Nb3LaO9 (#11), (10-1)-oriented surface, outermost layer 2 O, subsurface La and O by DFT (r2SCAN) => γ_surf 1.0 J/m2
ZnAg4Sc5 (#123), (101)-oriented surface, 13.2 Å film by DFT (r2SCAN) => γ_surf 1.5 J/m2